DFT results

triclinic Co(C4H6N8)(N3)2 (P-1, no. 2); r2SCAN+rVV10; energy above hull 369 meV/atom; cohesive energy 4.46 eV/atom; density 2.07 g/cm³
LiSn2BrCl4 (C2/m); r2SCAN+rVV10; energy above hull 35 meV/atom; cohesive energy 3.25 eV/atom; density 3.98 g/cm³; formation energy with spin-orbit coupling -1.334 eV/atom
triclinic AuRu(PO4)2 (P-1, no. 2); r2SCAN meta-GGA; energy above hull 60 meV/atom; cohesive energy 4.86 eV/atom; density 5.28 g/cm³; formation energy with spin-orbit coupling -1.594 eV/atom
Rb2PtI4Cl2 (C2/m); r2SCAN+rVV10; energy above hull 17 meV/atom; cohesive energy 2.91 eV/atom; density 5.00 g/cm³; formation energy with spin-orbit coupling -1.099 eV/atom
monoclinic Na2Pu2O7 (C2/m, no. 12); r2SCAN+U; energy above hull 0.0 meV/atom; density 6.83 g/cm³
orthorhombic MgH2 (Pbca, no. 61); r2SCAN meta-GGA; energy above hull 47 meV/atom; cohesive energy 2.35 eV/atom; density 1.63 g/cm³; vs observed: MgH2 (P42/mnm): cohesive energy = 658.3 kJ/mol (enthalpy of atomisation at 298 K); MgH2 (tetragonal, P42/mnm): density = 1.45 g/cm³ (298 K)
monoclinic KCoMnCl5 (C2/c, no. 15); r2SCAN+U+rVV10; energy above hull 35 meV/atom; density 2.69 g/cm³
monoclinic K4V2S7 (C2/m, no. 12); r2SCAN+rVV10; energy above hull 73 meV/atom; cohesive energy 3.93 eV/atom; density 2.19 g/cm³
orthorhombic CaBi4Ti4O15 (Cmc21, no. 36); r2SCAN meta-GGA; energy above hull 0.0 meV/atom; cohesive energy 5.56 eV/atom; density 7.19 g/cm³; formation energy with spin-orbit coupling -2.454 eV/atom
monoclinic Er2OS2 (P21/c, no. 14); r2SCAN meta-GGA (remark: 4f levels left out); energy above hull 16 meV/atom; density 7.39 g/cm³
triclinic C17H18O (P-1, no. 2); r2SCAN+rVV10; energy above hull 127 meV/atom; cohesive energy 4.99 eV/atom; density 1.27 g/cm³
monoclinic SrSi(PO4)2 (C2/m, no. 12); r2SCAN meta-GGA; energy above hull 0.0 meV/atom; cohesive energy 5.81 eV/atom; density 3.62 g/cm³
trigonal K3CaPu2O9 (P-3m1, no. 164); r2SCAN meta-GGA; energy above hull 24 meV/atom; cohesive energy 4.99 eV/atom; density 5.67 g/cm³; formation energy with spin-orbit coupling -2.622 eV/atom
NbAsO4 (Pnna); r2SCAN meta-GGA; energy above hull 52 meV/atom; cohesive energy 5.60 eV/atom; density 4.77 g/cm³
monoclinic CuZnP2O7 (C2, no. 5); r2SCAN meta-GGA; energy above hull 15 meV/atom; cohesive energy 4.90 eV/atom; density 4.22 g/cm³
orthorhombic NaPtPaS3 (Cmcm, no. 63); r2SCAN meta-GGA; energy above hull 71 meV/atom; cohesive energy 5.09 eV/atom; density 7.00 g/cm³; formation energy with spin-orbit coupling -1.414 eV/atom